r²SCAN run on polar orthorhombic hafnium(IV) oxide (space group Pca21), Sc at the Hf position next to La at the Hf position (remark: the host may rearrange around La_Hf–Sc_Hf(0)) finished: metastable transition level above valence band (0/-1) = 0.49 eV
PBE0 run on hafnium(IV) silicate (HfSiO4) (space group I41/amd), Si vacancy (remark: v_Si(0) can rearrange into a lower defect; v_Si can rearrange into a lower defect) finished: metastable transition level above valence band (+1/0) = 0.45 eV
HSE06 run on β-trisilicon tetranitride, interstitial O next to interstitial O (remark: O_i–O_i(-4) may not be converged; O_i–O_i can rearrange into a lower defect) finished: metastable transition level above valence band (-3/-4) = 2.89 eV, metastable transition level below conduction band (-3/-4) = 2.88 eV
HSE06 run on sinoite (disilicon dinitride oxide), O-on-N antisite next to Al at the Si position (remark: the host may rearrange around Al_Si–O_N(-2)) finished: metastable transition level above valence band (-1/-2) = 4.92 eV, metastable transition level below conduction band (-1/-2) = 1.69 eV
HSE06 run on rutile GeO2 (space group P42/mnm), N on O's site next to interstitial H finished: metastable transition level above valence band (+2/+1) = 0.14 eV, metastable transition level below conduction band (+2/+1) = 3.60 eV
r²SCAN run on ZrSiO4 (space group I41/amd), F on O's site next to N on O's site (remark: F_O–N_O(+5) may not be converged; the host may rearrange around F_O–N_O(+5)) finished: metastable transition level above valence band (+5/+4) = 0.28 eV
HSE06 run on beta-gallium sesquioxide (space group C2/m), O interstitial finished: metastable transition level above valence band (0/-1) = 3.55 eV, metastable transition level below conduction band (0/-1) = 0.64 eV, metastable transition level above valence band (-1/-2) = 3.04 eV, metastable transition level below conduction band (-1/-2) = 1.15 eV
PBE0 run on A-lanthanum sesquioxide, C at the O position finished: metastable transition level above valence band (+1/0) = 3.35 eV